Within PBEsol+DMFT, WPd2Ag (P4/mmm, No. 123) (-0.75% (001) biaxial strain) is found to have a calculated energy band gap of 0.0 eV.
Within EAM (force field), CoPdNi4 (Cmmm) (+2.25% biaxial strain in the (001) plane) is found to have a lowest optical phonon frequency at Γ (imaginary shown as negative) of 125.4 cm^-1.
Within r2SCAN+rVV10, BaSe2F10 (C2/c) is found to have an effective electron mass at 3° to the a direction of 2.2 m₀, a me*[010] of 3.7 m₀ and an electron effective mass at 3° from the normal to the ab plane of 4.0 m₀.
Within PET-MAD-S 1.6 (machine-learned potential), FrKAg2Te2 (P-3m1, No. 164) is found to have a mean atomic volume of 36 Å^3/atom.
KAu3SeS (P3m1, No. 156) was studied in r2SCAN with spin–orbit coupling, where its spin-orbit-induced spin splitting in the valence band equals 0.00 meV, its VB spin-splitting coefficient α equals 0.10 eV Å, its spin-orbit-induced spin splitting in the conduction band equals 0.00 meV and its k-linear conduction-band spin-splitting coefficient equals 0.21 eV Å.
Within r²SCAN, PbAl2O4 (Ama2) is found to have a bulk modulus K of 74 GPa.
Se2S (C2, No. 5) was studied in r2SCAN+rVV10 and r2SCAN (remark: signs depend on the cell's orientation), where its piezoelectric matrix element e34 (stress-charge form) equals 0.15 C/m2 and its piezoelectric matrix element e36 (stress-charge form) equals 0.03 C/m2.
NZP-type RbTi2(PO4)3 was studied in r²SCAN, where its vibrational free energy at 50 K equals 89 meV per atom, its vibrational free energy at 100 K equals 88 meV per atom, its vibrational free energy at 200 K equals 80 meV per atom, its vibrational free energy at 298 K equals 65 meV per atom, its vibrational free energy at 600 K equals -11 meV per atom and its vibrational free energy at 1000 K equals -164 meV per atom.
Li8Sb2Se (Immm, No. 71) was studied in r²SCAN, where its hole effective mass along a equals 0.21 m₀ and its m*h,b equals 0.80 m₀.
Within r²SCAN, Sc12TiIn3 (P4/mmm, No. 123) is found to have a n(In 5p) per atom summed over filled states of 2.9 and an occupied In 5p band center relative to the Fermi level of -1.90 eV.
Within r²SCAN, Ca3UNp2N6 (C2/m, No. 12) is found to have a Bader volume averaged over Ca sites of 12.5 Å^3, a Bader volume averaged over U sites of 16.5 Å^3, a Bader volume averaged over Np sites of 17.8 Å^3 and a Bader volume averaged over N sites of 15.6 Å^3.
Ca2ScHfP4 (P2/m, No. 10) was studied in r²SCAN, where its bare conduction-electron plasma energy Ep equals 3.04 eV, its lowest unscreened intraband plasma energy over electric-field directions equals 2.33 eV, its lowest plasmon frequency equals 16.68 eV, its fraction of incident sunlight absorbed by an opaque specimen equals 61 %, its fraction of daylight transmitted by a 10-nm-thick film equals 42 % and its spectral width of the indefinite-permittivity range equals 0.00 eV.
an AgHg2InS4(110) slab (I-42m, No. 121) (terminated by Hg2S2 over AgInS2 and, on the other side, terminated by AgInS2 over Hg2S2) was studied in r2SCAN+rVV10, where its mean specific surface energy equals 0.47 J m⁻² and its mean tensile surface stress τ (in-plane average) equals 0.3 N/m.
Within r2SCAN+U, CaCu3SnTc3O12 (P21/m) is found to have a calculated energy band gap of 0.6 eV.
Within r²SCAN, Mn2Fe5GaN8 (I-4m2, No. 119) is found to have an energy relative to the most stable decomposition products of 78 meV per atom and a D(EF) of 0.26 per eV per atom.
The (001) surface of NiAl2O4 (P4122) (ending in half a plane of Al over NiAlO4, from the bulk band edges) was studied in r2SCAN+U, where its surface electron affinity (EA) equals 2.0 eV.
C3S8 (P-1, No. 2) was studied in PET-OMat-S+D3(BJ) (machine-learned potential) (remark: without LO-TO splitting), where its top zone-centre optical mode equals 1386 cm^-1.
CaBO2(OH) (P2_1/c, No. 14) (evaluated at temperature T = 600 K) was studied in r²SCAN, where its lattice heat conductivity equals 2.8 W m⁻¹ K⁻¹, its lattice thermal conductivity without isotope scattering equals 2.8 W m⁻¹ K⁻¹, its lattice thermal conductivity at a grain size of 100 nm equals 2.5 W m⁻¹ K⁻¹, its thermal diffusivity due to phonons equals 0.91 mm²/s, its isochoric heat capacity per unit volume equals 3.03 MJ/(m³ K) and its anharmonic phonon linewidth as a percentage of phonon frequency (weighted by heat capacity) equals 5.4.
Within r2SCAN+rVV10, C16H14BaO8 (C2/c, No. 15) is found to have a stiffness matrix element C11 of 28.7 GPa, a stiffness matrix element C12 of 6.9 GPa, a stiffness matrix element C13 of 14.9 GPa, a stiffness matrix element C22 of 26.5 GPa, a stiffness matrix element C23 of 9.3 GPa and a stiffness matrix element C33 of 23.7 GPa.
Within r²SCAN, CrRuIr6 (P4/mmm) is found to have a stiffness matrix element C11 of 671 GPa, a stiffness matrix element C12 of 126 GPa, a stiffness matrix element C13 of 216 GPa, a stiffness matrix element C33 of 567 GPa, a stiffness matrix element C44 of 271 GPa and a stiffness matrix element C66 of 175 GPa.
monoclinic aluminium niobate (ε_[010] = +1.5%, uniaxial) was studied in r2SCAN+D3(BJ), where its calculated lowest direct band-gap energy E_dir equals 4.228 eV.
alpha-Y2NCl3 was studied in r²SCAN, where its minimum Y–N interatomic distance equals 2.23 angstrom and its minimum Y–Cl interatomic distance equals 2.76 angstrom.
the junction between In0.3125Ga0.6875As0.9375P0.0625 and InP, strained to In0.3125Ga0.6875As0.9375P0.0625 (001) was studied in HSE06 with spin–orbit coupling, where its conduction band discontinuity ΔEc (positive if higher in the second layer) equals 0.177 eV, its valence band discontinuity ΔEv (positive if higher in the first layer) equals 0.366 eV, its calculated band gap Eg of the first layer equals 0.867 eV and its calculated band gap Eg of the second layer equals 1.41 eV.
Mobile electrons in Al(SO4)F (C2/c, No. 15) was studied in HSE06 with spin–orbit coupling, where its (S²σ/τ)_max at T = 300 K equals 3.0 ×10¹⁰ W/(m K² s), its (S²σ/τ)_max at T = 600 K equals 8.3 ×10¹⁰ W/(m K² s) and its (S²σ/τ)_max at T = 900 K equals 15 ×10¹⁰ W/(m K² s).
Within r2SCAN with HSE06 band edges, TiB2 deposited on 6H-SiC(000-1) (remark: this method failed its lab check) is found to have an n-type Schottky barrier of 0.24 eV and a p-type Schottky barrier of 2.67 eV.
LiCo2Rh (F-43m) was studied in r²SCAN, where its magnetic moment per atom equals 1.1 μB/atom.
RhTeS2 (R-3m, No. 166) was studied in r²SCAN, where its reflectance at a wavelength of 450 nm equals 46 %, its reflectance at a wavelength of 550 nm equals 44 %, its reflectance at a wavelength of 633 nm equals 52 % and its reflectance at a wavelength of 650 nm equals 52 %.
Within r2SCAN with spin–orbit coupling, LaMgSn2 (I-42m, No. 121) (remark: The undoped crystal's own electrons and holes change the coefficient by 10 μV/K or more up to 10²¹ per cm³ at 300 K, up to 10²¹ at 600 K and up to 10²¹ at 900 K, and the second set's often at heavier doping and lower temperature too. Those values hang on the overlap, and on giving electrons and holes the same relaxation time. r2SCAN can close a real gap. HSE06 gives these bands no gap) is found to have an undoped electrical conductivity over relaxation time along the a axis at 300 K of 64 ×10¹⁸ per Ω m s, an undoped electrical conductivity over relaxation time along the a axis at 600 K of 67 ×10¹⁸ per Ω m s, an undoped electrical conductivity over relaxation time along the a axis at 900 K of 70 ×10¹⁸ per Ω m s, a σcc/τ at zero doping and T = 300 K of 40 ×10¹⁸ per Ω m s, a σcc/τ at zero doping and T = 600 K of 41 ×10¹⁸ per Ω m s and a σcc/τ at zero doping and T = 900 K of 42 ×10¹⁸ per Ω m s.
Within r²SCAN, PmRhTeO6 (P-31c, No. 163) is found to have a me* (∥ ab) of 3.4 m₀ and an electron effective mass along c of 6.2 m₀.
Within r2SCAN+U, lithium chromate(V) (Li3CrO4) (P2_12_12_1, No. 19) is found to have a G-modulus of 32.3 GPa, a Young's modulus of elasticity of 83.4 GPa, a lateral contraction ratio ν of 0.29, a D_calc of 2.67 g/cm3, a bulk modulus −V(∂P/∂V) of 65.3 GPa and an elastic anisotropy index Aᵁ of 0.31.
P-type conduction in CdZn4O5 (I-4m2, No. 119) was studied in r2SCAN with spin–orbit coupling (remark: The undoped crystal's own electrons and holes change the coefficient by 10 μV/K or more up to 10¹⁸ per cm³ at 600 K and up to 10¹⁹ at 900 K, and the second set's often at heavier doping and lower temperature too. Those values, of which some even have their sign reversed, hang on the gap, and on giving electrons and holes the same relaxation time. r2SCAN usually makes a gap too narrow. HSE06 gives these bands a gap of 1.88 eV), where its Seebeck coefficient α for a doping density of 1e+18/cm³ at 300 K equals 672 uV/K, its Seebeck coefficient α for a doping density of 1e+19/cm³ at 300 K equals 475 uV/K, its Seebeck coefficient α for a doping density of 1e+20/cm³ at 300 K equals 285 uV/K and its Seebeck coefficient α for a doping density of 1e+21/cm³ at 300 K equals 113 uV/K.
Within r²SCAN, Ta2Rh6B (Fm-3m, No. 225) is found to have a real part of the dielectric function at 633 nm of 24 and an imaginary dielectric function ε2(633 nm) of 20.